First-principles data

compound  symmetry  case  theory  remark  surface energy [J/m²]
ScAg3Hg2  P4/mmm  (101) surface  r²SCAN  -  1.0
ScAgSe2  P-3m1  (10-10) surface, 16.7 Å film  LDA  doubtful: it includes the strain energy of another functional's geometry  0.7
Ba2LuBiO6 (barium lutetium bismuth oxide)  R-3  (11-23) face  r²SCAN  -  1.1
Li2BaMnV2O8  P-3  (2-1-12) surface  r2SCAN+U  -  0.8
NbNiGe (niobium nickel germanide)  Pnma  (010) face, 7.5 Å film  MACE-MPA-0 (machine-learned potential)  -  2.2
NaLiTe (sodium lithium telluride)  Pnma  (010) face, 6.8 Å film  rSCAN  doubtful: it includes the strain energy of another functional's geometry  0.4
Pb4CdS5 (lead cadmium sulfide)  Immm  (010) face, 11.7 Å film  HSE06  -  0.1
Tl2Ca2O5 (thallium calcium oxide)  Cmcm  (130) face  r²SCAN  -  0.8